{"formula": "Ti4AuN2S", "sg": "#187", "xc": "r²SCAN", "magnitude of e²qQ/h at the S site [MHz]": 5.60, "highest ν_NQR(S) [MHz]": 2.80}
{"formula": "SnWO4", "sg": "Pnna", "xc": "r2SCAN+U", "total magnetic moment per atom [μB per atom]": 0.0}
{"formula": "C14H12O3", "sg": "#2", "xc": "HSE06", "calculated Eg [eV]": 4.0}
{"formula": "VAlMgS4", "sg": "#74", "xc": "r²SCAN", "EFG tensor eigenvalue Vzz for Mg [×10²¹ V/m²]": 0.58, "Mg quadrupolar asymmetry parameter ηQ": 0.30, "magnitude of e²qQ/h at the Mg site [MHz]": 2.78, "highest ν_NQR(Mg) [MHz]": 0.821, "EFG tensor eigenvalue Vzz for Al [×10²¹ V/m²]": 0.75, "Al quadrupolar asymmetry parameter ηQ": 0.49}
{"formula": "La3InSe2", "sg": "Immm", "xc": "r2SCAN+rVV10", "interband part of Im ε(ω) at a photon energy of 0.5 eV": 30, "interband part of Im ε(ω) at a photon energy of 0.75 eV": 27, "interband part of Im ε(ω) at a photon energy of 1 eV": 21, "interband part of Im ε(ω) at a photon energy of 1.25 eV": 19, "interband part of Im ε(ω) at a photon energy of 1.5 eV": 15, "interband part of Im ε(ω) at a photon energy of 2 eV": 8.9}
{"formula": "chalcopyrite magnesium silicon phosphide", "sg": "#122", "case": "ε_[110] = -4.5%, uniaxial", "xc": "HSE06", "average electron effective mass [m_0]": 0.33}
{"formula": "CoFe4Ge2", "sg": "#166", "xc": "r²SCAN", "remark": "metallic, and in good metals electrons carry most of the heat", "κe at room temperature (Wiedemann–Franz, PBEsol) [W m⁻¹ K⁻¹]": 37, "bulk modulus divided by modulus of rigidity": 2.20, "longitudinal speed of sound [km s⁻¹]": 5.20, "S-wave velocity VS [km s⁻¹]": 2.77, "mean acoustic wave velocity [km s⁻¹]": 3.09, "Debye temperature [K]": 400, "glass limit of κ_lat [W m⁻¹ K⁻¹]": 1.1}
{"formula": "Gd24Ga8O47", "sg": "Pm", "xc": "r²SCAN", "mean atomic volume [Å³ per atom]": 14}